We ran a learned potential, harmonic, at constant volume, on a structure that the potential relaxed and DFT didn't on Al$_{6}$Ca$_{4}$O$_{13}$ (space group No. 217) and found that its harmonic heat capacity at 298 K by a learned potential is 396 J/(mol K).
We ran a learned potential, harmonic, at constant volume, on a structure that the potential relaxed and DFT didn't on SnTeF$_{6}$ (space group No. 43) and found that its harmonic heat capacity at 298 K by a learned potential is 172.0 J/(mol K).